hexagonal AuGaO2 [P63/mmc, No. 194] | r2SCAN | net spin moment: 0.0 μB/atom
rhombohedral Fe4Co8Ga3Ge [R-3m, No. 166] | r2SCAN | net spin moment: 1.3 μB/atom
triclinic YAg16Ga15Te8S24 [P1, No. 1] | r2SCANh | net spin moment: 0.0 μB/atom
CsK2PtO2 [Pnnm] | r2SCAN+rVV10 | net spin moment: 0.2 μB/atom
triclinic Bi8Zr3Ti5O28 [P1, No. 1] | r2SCANh | net spin moment: 0.0 μB/atom
tetragonal Ti3Co2Ga [P4/mmm, No. 123] | r2SCAN | net spin moment: 0.5 μB/atom
2H-VTe2 | r2SCAN+rVV10 | net spin moment: 0.0 μB/atom
monoclinic CaSc2Te4 [P2/m, No. 10] | r2SCAN+rVV10 | net spin moment: 0.0 μB/atom